Computed values

CaLa2ZrO6 (space group R-3) by HSE -> volume of the conventional unit cell (hexagonal axes, 30 atoms) 447.8 Å³
In2AlSb3 (space group I-4m2) by r2SCAN+rVV10 -> volume of the unit cell (Z = 2) 392.4 Å³
Au7Al (space group Fm-3m) by PBEsol+D3(BJ)-ATM -> volume of the unit cell (32 atoms) 524.6 Å³
CrNbSe₄ (space group P-6m2) by r2SCAN+rVV10 -> unit cell volume 129.4 Å³, number of atoms in the cell 6, volume per atom 21.57 Å³
SnPS3 (space group Pc) by rVV10 -> volume of the unit cell (20 atoms) 473.7 Å³, volume per atom 23.69 Å³
Ag₆SiSO₈ (space group I4₁/amd) by r²SCAN -> unit cell volume (64 atoms) 866.3 Å³
Pb5HgS6 (space group P-6m2) by r²SCAN -> unit cell volume 375.5 Å³, number of formula units Z 1, volume per atom 31.29 Å³
silica (SiO₂) (space group Cmce) by GGA-PBEsol -> unit cell volume (48 atoms) 837.9 Å³
barium indate (Ba₂In₂O₅) (space group C2/m) by MACE-MPA-0 (machine-learned potential) -> cell volume V (18 atoms) 327.5 Å³
CrMn₅Fe₂ (space group I4/mmm) by r²SCAN -> conventional cell volume 211.7 Å³, number of formula units Z 2
CdZn₃O₄ (space group Cm) by GGA-PBEsol -> volume of the conventional unit cell 205.9 Å³, number of formula units Z 2, volume per atom 12.87 Å³
Fe₃CoPt₄ (space group P4/mmm) by EAM (force field) -> cell volume 102.8 Å³, number of atoms in the cell 8